ScNbNi2Sn2 (R3m), at 600 K by r2SCAN meta-GGA → third-order force as a percentage of the second-order force for classical thermal displacements 18, percent 4-phonon contribution to τ⁻¹ of heat-carrying phonons 5, percentage contribution of tunneling to thermal conductivity 3
SrMgLa₂O₅ (strontium magnesium lanthanum oxide) (Immm) by DFT (PBEsol) → lowest ω_opt(Γ) (< 0 if imaginary) -73.39 cm-1